DFT results

PET-OMAD-S (machine-learned potential) gives Ba2ZrSnO6 (P4/mmm) a volume of the conventional unit cell (10 atoms) of 143.4 Å³.
Stillinger-Weber (force field) gives ordered Cd0.5Hg0.5Te (Pmm2) a volume of the conventional unit cell of 406.1 Å³ and a number of atoms in the cell of 12.
PBEsol predicts that CSi3 (R3m) has a volume of the conventional unit cell (hexagonal axes, 24 atoms) of 341.8 Å³ and a volume per atom of 14.24 Å³.
HSE06 predicts that CeThO4 (I41/amd) has a volume of the conventional unit cell (24 atoms) of 331.0 Å³ and a volume per atom of 13.79 Å³.
PET-OMat-S (machine-learned potential) gives Nb3Ni2Si3Ge (Cm) a volume of the conventional unit cell of 260.4 Å³ and a number of atoms in the cell of 18.
BEEF-vdW gives KLaZr2O6 (Imm2) a volume of the conventional unit cell of 286.6 Å³ and a number of formula units Z of 2.
r2SCAN predicts that VNi6Cu2 (P-62m) has a volume of the conventional unit cell (9 atoms) of 98.55 Å³ and a volume per atom of 10.95 Å³.
HSE06+D3(BJ) gives YZnAsS (R-3m) a volume of the conventional unit cell (hexagonal axes, Z = 6) of 502.7 Å³.
r2SCAN gives LiC (Immm) a volume of the conventional unit cell (8 atoms) of 93.28 Å³.
HSE06 gives Zn5HgSSe5 (R3) a volume of the conventional unit cell (hexagonal axes, 36 atoms) of 846.9 Å³.
r2SCAN+U predicts that Pb2FeReO6 (P4/mmm) has a volume of the conventional unit cell of 125.4 Å³, a number of formula units Z of 1 and a volume per atom of 12.54 Å³.
r2SCAN predicts that Nb2Se3 (P21/m) has a volume of the conventional unit cell of 206.3 Å³ and a number of formula units Z of 2.
SevenNet-l3i5 (machine-learned potential) predicts that rutile GeO2 (P42/mnm) has a volume of the conventional unit cell of 58.37 Å³ and a number of formula units Z of 2.
GFN1-xTB (tight binding) gives Bi3SbSeTe5 (R3m) a volume of the conventional unit cell (hexagonal axes) of 883.9 Å³ and a number of atoms in the cell of 30.
PBEsol predicts that ZrTaC2 (P4mm) has a volume of the conventional unit cell (Z = 3) of 141.0 Å³.
PET-OMat-S (machine-learned potential) predicts that Ag2GeS3 (Imm2) has a volume of the conventional unit cell of 274.8 Å³, a number of atoms in the cell of 12 and a volume per atom of 22.90 Å³.